{"formula": "Na2AgInBr6", "sg": "R3", "xc": "r2SCAN+rVV10", "electron effective mass [m_0]": 0.43}
{"formula": "AgMgF4", "sg": "P2_1/c", "xc": "r2SCAN", "electron effective mass [m_0]": 28.00}
{"formula": "KZnHgAlS4", "sg": "C2", "xc": "EV93", "electron effective mass [m_0]": 0.29}
{"formula": "K3La2HoTe6", "sg": "C2/m", "xc": "r2SCAN+rVV10", "electron effective mass [m_0]": 0.57}
{"formula": "BiSe2 (bismuth diselenide)", "sg": "C2/m", "xc": "r2SCAN+rVV10", "electron effective mass [m_0]": 0.22}
{"formula": "Li2CrVO4", "sg": "C2/m", "xc": "r2SCAN+U", "electron effective mass [m_0]": 3.50}
{"formula": "Li3AgLu4S8", "sg": "P-3m1", "xc": "PBEsol", "electron effective mass [m_0]": 0.47}
{"formula": "LaSb2O4Br", "sg": "P4/mmm", "xc": "r2SCAN+D3(BJ)", "electron effective mass [m_0]": 0.27}
{"formula": "Rb2Cu2SSe", "sg": "Amm2", "xc": "HSE06", "electron effective mass [m_0]": 0.44}
{"formula": "B7N5P2", "sg": "I-4m2", "xc": "GFN1-xTB (tight binding)", "electron effective mass [m_0]": 1.70}
{"formula": "C16H14CaN2O4", "sg": "C2/c", "xc": "r2SCAN+rVV10", "electron effective mass [m_0]": 8.90}
{"formula": "BaHgF6", "sg": "R-3m", "xc": "r2SCAN", "electron effective mass [m_0]": 12.00}
{"formula": "namansilite (NaMnSi2O6)", "xc": "r2SCAN+U", "electron effective mass [m_0]": 1.90}
{"formula": "Pm(SeO3)Cl", "sg": "Pnma", "xc": "r2SCAN", "electron effective mass [m_0]": 3.40}
{"formula": "BaZnOS (barium zinc oxysulfide)", "sg": "Cmcm", "xc": "r2SCAN", "electron effective mass [m_0]": 0.44}
{"formula": "InO(OH)", "sg": "Pmn21", "xc": "r2SCAN", "electron effective mass [m_0]": 0.27}
{"formula": "AgBO2", "sg": "C2/m", "xc": "TASK", "electron effective mass [m_0]": 0.77}
{"formula": "La2ZnPtO6", "sg": "C2/m", "xc": "r2SCAN", "electron effective mass [m_0]": 1.20}
{"formula": "MgP6N12H4", "sg": "Cmce", "xc": "r2SCAN", "electron effective mass [m_0]": 0.62}
{"formula": "Rb3NdAc2Te6", "sg": "C2/m", "xc": "r2SCAN+rVV10", "electron effective mass [m_0]": 0.52}
{"formula": "Sr2CuNpS5", "sg": "Cmc2_1", "xc": "r2SCAN", "electron effective mass [m_0]": 7.20}
{"formula": "AtIBr2", "sg": "Cmc2_1", "xc": "optB86b-vdW", "remark": "doubtful", "electron effective mass [m_0]": 0.33}
{"formula": "Sc2TiVO6", "sg": "R3", "xc": "PBEsol", "remark": "not the ground state; doubtful: the gap is so narrow that the bands may be inverted", "electron effective mass [m_0]": 1.98}
{"formula": "C11H8N2", "sg": "Fdd2", "xc": "r2SCAN+rVV10", "electron effective mass [m_0]": 8.10}
{"formula": "Na2Y(CO3)2(OH)", "sg": "C2/c", "xc": "r2SCAN+rVV10", "electron effective mass [m_0]": 2.10}
{"formula": "TlPO2F2 (thallium difluorophosphate)", "sg": "Cmcm", "xc": "r2SCAN+rVV10", "electron effective mass [m_0]": 0.65}
{"formula": "Sr2ZnRhO6", "sg": "Fm-3m", "xc": "r2SCAN", "electron effective mass [m_0]": 1.40}
{"formula": "wurtzite MgSe", "sg": "P63mc", "case": "-1.5% uniaxial strain along [11-20]", "xc": "HSE06", "electron effective mass [m_0]": 0.21}
{"formula": "InGaN2", "sg": "I-42d", "xc": "HSE06 with spin-orbit coupling where it matters, over all directions", "electron effective mass [m_0]": 0.13}
{"formula": "CsGdMo2O8", "sg": "P2/c", "xc": "r2SCAN", "electron effective mass [m_0]": 3.30}
{"formula": "MgAlH5", "sg": "C2221", "xc": "r2SCAN", "electron effective mass [m_0]": 0.48}
{"formula": "CsSb4O6Br", "sg": "P6/mmm", "xc": "r2SCAN+rVV10", "electron effective mass [m_0]": 0.81}